First-principles data

Within r2SCAN+rVV10, amorphous As$_{39}$Te$_{61}$ is found to have a density of 5.435 g/cm³, a mean coordination of 2.500, a mean bond length of 2.673 Å and a formation energy of 0.118 eV/atom.
Within r2SCAN, a W dopant on an Al site in chalcopyrite CuAlS$_2$ (1 out of 8) is found to have a lattice constant a of 5.294 Å, a lattice constant c of 10.54 Å, a mean distance from the doped site to its 4 nearest neighbours of 2.321 Å and a change in volume per atom of 0.554 %.
Within r2SCAN, orthorhombic intermetallic Mg$_3$Ag$_3$Al$_2$ [No. 71] is found to have a width of hyperbolic range of 0.00 eV and a mean interband ε2 from 800 to 2500 nm of 53.
Ga3Al4N7 [R3m] was studied in GW (G₀W₀@r2SCAN), where its calculated widest gap near the Fermi level equals 4.395 eV and its calculated gap between filled and empty levels equals 4.395 eV.
Fm-3m CeO2(111) on R-3m RbErO2(0001) was studied in r2SCAN+rVV10, where its work of separation equals 0.41 J/m², its shortest distance across equals 2.96 Å and its interface dipole equals 2.78 eV.
Sc3InO [Pm-3m] (+1.5% uniaxial strain along [111], other dimensions held) was studied in HSE06, where its density of states within about 0.2 eV of the Fermi level equals 0.518 states/eV per atom.
orthorhombic cesium iron oxide (CsFeO$_2$) [No. 64] was studied in r2SCAN+U, where its bulk modulus equals 36 GPa.
rhombohedral MnP$_2$S$_6$ [No. 146] was studied in r2SCAN+rVV10, where its site moments (Mn) equals 3.11 μB.